Computed values

According to r2SCAN meta-GGA, In$_{3}$Cu$_{2}$NiZr$_{2}$Hf in Amm2 has an electric field gradient (EFG) V$_{zz}$ at hafnium nuclei of -15.4 ×10²¹ V/m², a hafnium electric field gradient (EFG) asymmetry parameter of 0.20, a Hf quadrupolar coupling magnitude of 1254 MHz, a maximum hafnium nuclear quadrupole resonance (NQR) frequency of 268 MHz, an electric field gradient (EFG) V$_{zz}$ at zirconium nuclei of -6.11 ×10²¹ V/m² and a zirconium electric field gradient (EFG) asymmetry parameter of 0.44.